According to DFT (r2SCAN), SrScIrO₆ (space group P312, #149) has a mean Ir spin magnetic moment including the spin polarization it induces of 1.98 μ_B.
At the r²SCAN+rVV10 level, Cs₂MnSnTe₄ (space group Fddd, #70) shows a mean Mn spin magnetic moment including the spin polarization it induces of 5 μ_B.
According to DFT (r2SCAN), MnAl₁₀ (space group Fd3̄m, #227) has a mean Mn spin magnetic moment including the spin polarization it induces of 1.96 μ_B.
According to DFT (r2SCAN), ZrTiSn (space group P4/nmm) has a mean Ti spin magnetic moment including the spin polarization it induces of 1.05 μ_B.
According to r²SCAN+U, CsVHP₃O₁₀ (space group C2/c, #15) has a mean V spin magnetic moment including the spin polarization it induces of 2 μ_B.
According to r²SCAN+U, Lu2NiGeO6 (space group R-3) has a mean Ni spin magnetic moment including the spin polarization it induces of 2 μ_B.
According to DFT (r2SCAN), VO2Te (space group C2/m) has a mean V spin magnetic moment including the spin polarization it induces of 1.08 μ_B.
According to r²SCAN+U, K₂Ce₂CoO₆ (space group C2/m, #12) has a mean Co spin magnetic moment including the spin polarization it induces of 3 μ_B.
According to DFT (r2SCAN), Y₃ScAg₂ (space group P4/mmm, #123) (remark: With all its spins parallel, the crystal lies 25 meV per spin above this order in r2SCAN, which is far more than in the model. So its spins don't follow the model, and none of these values can be relied on) has a mean Sc spin magnetic moment including the spin polarization it induces of 1.73 μ_B.
At the DFT (r2SCAN) level, CaMg₁₄VO₁₆ (space group P4/mmm, #123) shows a mean V spin magnetic moment including the spin polarization it induces of 2.97 μ_B.
According to DFT (r2SCAN), Sr₂YMnS₅ (space group Cmc2₁, #36) has a mean Mn spin magnetic moment including the spin polarization it induces of 4 μ_B.
At the DFT (r2SCAN) level, NbVFe₂ (space group P4/mmm, #123) shows a mean V spin magnetic moment including the spin polarization it induces of 1.44 μ_B and a mean Fe spin magnetic moment including the spin polarization it induces of 1.93 μ_B.
At the DFT (r2SCAN) level, Ba₂NdRuO₆ (space group C2/m, #12) shows a mean Ru spin magnetic moment including the spin polarization it induces of 2.91 μ_B.
According to DFT (r2SCAN), pyrochlore Pr₂Ru₂O₇ has a mean Ru spin magnetic moment including the spin polarization it induces of 1.85 μ_B.
According to r²SCAN+U, K3Mn2F7 (space group I4/mmm) has a mean Mn spin magnetic moment including the spin polarization it induces of 5 μ_B.
At the r²SCAN+U level, NaZr₂VF₁₁ (space group C2/m, #12) shows a mean V spin magnetic moment including the spin polarization it induces of 3 μ_B.
According to DFT (r2SCAN), VAl₁₂ (space group Im3̄, #204) has a mean V spin magnetic moment including the spin polarization it induces of 1.58 μ_B.
According to DFT (r2SCAN), TiTaPt₂ (space group P4/mmm, #123) has a mean Ti spin magnetic moment including the spin polarization it induces of 0.71 μ_B.
According to r²SCAN+U, Bi₂NiMnO₆ (space group R3, #146) has a mean Ni spin magnetic moment including the spin polarization it induces of 2 μ_B and a mean Mn spin magnetic moment including the spin polarization it induces of 3 μ_B.
According to DFT (r2SCAN), CaNbF₆ (space group C2/m, #12) has a mean Nb spin magnetic moment including the spin polarization it induces of 1 μ_B.
At the r²SCAN+U level, Sr2NiMoO6 (space group P21/c) shows a mean Ni spin magnetic moment including the spin polarization it induces of 2 μ_B.
At the r²SCAN+U level, RbCoF₄ (space group P1̄, #2) shows a mean Co spin magnetic moment including the spin polarization it induces of 4 μ_B.
According to DFT (r2SCAN), CaRuF₅ (space group P2₁/c, #14) has a mean Ru spin magnetic moment including the spin polarization it induces of 1 μ_B.
At the DFT (r2SCAN) level, Ti₆IrZn (space group Pm3̄, #200) shows a mean Ti spin magnetic moment including the spin polarization it induces of 0.61 μ_B.
According to r²SCAN+rVV10, YCuMnTe₃ (space group Cmcm, #63) has a mean Mn spin magnetic moment including the spin polarization it induces of 5 μ_B.
According to DFT (r2SCAN), Sc₂Ti₂Sb₂N (space group I4/mmm, #139) has a mean Ti spin magnetic moment including the spin polarization it induces of 0.85 μ_B.
According to r²SCAN+U+rVV10, CsTlWCl₆ (space group P312, #149) has a mean W spin magnetic moment including the spin polarization it induces of 2 μ_B.
At the r²SCAN+U level, AgZnNiF₆ (space group C2/c, #15) shows a mean Ag spin magnetic moment including the spin polarization it induces of 1 μ_B and a mean Ni spin magnetic moment including the spin polarization it induces of 2 μ_B.
At the r²SCAN+U level, Eu₂OI₂ (space group Ibam, #72) shows a mean Eu spin magnetic moment including the spin polarization it induces of 6.97 μ_B.
According to r²SCAN+U, Sr₂CeCrO₆ (space group P2₁/c, #14) has a mean Cr spin magnetic moment including the spin polarization it induces of 2 μ_B.
At the DFT (r2SCAN) level, Ra₂LaIrO₆ (space group Fm3̄m, #225) shows a mean Ir spin magnetic moment including the spin polarization it induces of 1.98 μ_B.
At the DFT (r2SCAN) level, MoCrGaC (space group P6̄m2, #187) shows a mean Cr spin magnetic moment including the spin polarization it induces of 2.07 μ_B.